Simulation summary

Crystal & Space group & Theory & Result \\
\hline
NaLiSn2Se4 & Fmm2 & r2SCAN+rVV10 & D(E$_{F}$) with spin-orbit interaction 0.16 per eV per atom \\
Ni$_{15}$AlSn$_{4}$ & P4/mmm, #123 & r²SCAN & D(E$_{F}$) with spin-orbit interaction 0.51 per eV per atom \\
TaVW2S8 & Pmm2 & r2SCAN+rVV10 & D(E$_{F}$) with spin-orbit interaction 0.30 per eV per atom; cohesive energy with SOC 5.43 eV atom⁻¹ \\
Ba$_{2}$Pd$_{3}$Ga$_{4}$Sn & P$\bar{4}$m2, #115 & r²SCAN & D(E$_{F}$) with spin-orbit interaction 0.55 per eV per atom \\
Pd$_{6}$InBi & P4/mmm, #123 & r²SCAN & D(E$_{F}$) with spin-orbit interaction 0.16 per eV per atom \\
La$_{3}$Cu$_{4}$Sn$_{4}$ & Immm, #71 & r²SCAN & D(E$_{F}$) with spin-orbit interaction 0.25 per eV per atom \\
In$_{4}$Bi$_{5}$ & C2/m, #12 & r2SCAN+rVV10 & D(E$_{F}$) with spin-orbit interaction 0.55 per eV per atom \\
PtSbSe4 & C2/m & r2SCAN+rVV10 & D(E$_{F}$) with spin-orbit interaction 0.58 per eV per atom \\